DFT results

1. MoFeP (space group Pnma): DFT (PBE) net magnetic moment 0.00 μB per formula unit
2. Cu12Sb4S13 (space group I-43m): r2SCAN+rVV10 net magnetic moment 1.95 μB per formula unit
3. Ti6PtPb (space group P-4m2): DFT (r2SCAN) (remark: the magnetic order is undecided) net magnetic moment 0.42 μB per formula unit
4. W2Co3P (space group P63/mmc): DFT (PBE) net magnetic moment 0.00 μB per formula unit
5. ScCd2VO6 (space group Cmc21): DFT (r2SCAN) net magnetic moment 0.00 μB per formula unit
6. Li7V2O2Cl9 (space group Immm): r2SCAN+U+rVV10 net magnetic moment 0.00 μB per formula unit
7. Li3CoF5 (space group P21/c): r2SCAN+U (remark: the magnetic order is undecided) net magnetic moment 0.00 μB per formula unit
8. Ba2LaReO6 (space group Fm-3m): DFT (r2SCAN) net magnetic moment 2.0 μB per formula unit
9. Sc5FeGe2 (space group Cmcm): DFT (PBEsol) net magnetic moment 0.00 μB per formula unit
10. MnBe2 (space group P63/mmc): DFT (r2SCAN) net magnetic moment 0.00 μB per formula unit
11. Rb2NaMoCl6 (space group Fm-3m): r2SCAN+U+rVV10 net magnetic moment 0.00 μB per formula unit
12. Ba2MnPdO6 (space group R-3m): r2SCAN+U net magnetic moment 0.00 μB per formula unit
13. NiCr3C4 (space group Pmmm): DFT (PBE) (remark: another spin order may be lower) net magnetic moment 3.89 μB per formula unit
14. TiFeCoSn (space group P4/nmm): DFT (r2SCAN) net magnetic moment 0.13 μB per formula unit
15. NpCoC2 (space group P4/nmm): DFT (r2SCAN) net magnetic moment 0.00 μB per formula unit
16. TlGaTe2 (space group I4/mcm): r2SCAN+rVV10 net magnetic moment 0.00 μB per formula unit